DFT results

[r2SCAN] Sr4RhNbO8 in Cmmm: Fröhlich coupling constant α for electrons = 1.80, electron-polaron binding energy E_b = 108 meV, hole Fröhlich parameter α_h = 3.70, polaron binding energy E_p (holes) = 227 meV, average longitudinal optical (LO) phonon energy = 57 meV